Simulation summary

We ran the Bethe-Salpeter equation for an X-ray absorption spectrum (on r²SCAN's bands) on Sr₅Bi₃N [I4/mcm] and found that its N K-edge XANES first-peak cross section (BSE) is 2.26 Mb.